BaAg2Al [R-3m]
functional: DFT-r2SCAN
electric field gradient Vzz at Al: 2.09 ×10²¹ V/m²
EFG asymmetry (Al): 0.00
unsigned quadrupole coupling constant (QCC) of Al: 7.42 MHz
position of the highest-frequency peak in the aluminum NQR spectrum: 2.23 MHz

C21H12 [R3c]
functional: r²SCAN+rVV10 shifted to the HSE06 gap
refractive index at 589 nm (E ⊥ c): 2.31
RI at 589 nm (along c): 1.75

Ge1 In2 S4 [Pnma], n-type carriers
functional: HSE06 with spin–orbit coupling
thermoelectric power (TEP) at 600 K with doping of 1e+18 per cubic centimetre: -427 uV/K
thermoelectric power (TEP) at 600 K with doping of 1e+19 per cubic centimetre: -235 uV/K
thermoelectric power (TEP) at 600 K with doping of 1e+20 per cubic centimetre: -84 uV/K

Ba3Sr2CaTe6 [C2/m], holes
functional: r²SCAN with spin–orbit coupling
max. power factor/τ (T = 300 K): 5.7 ×10¹⁰ W/(m K² s)
max. power factor/τ (T = 600 K): 15 ×10¹⁰ W/(m K² s)
max. power factor/τ (T = 900 K): 25 ×10¹⁰ W/(m K² s)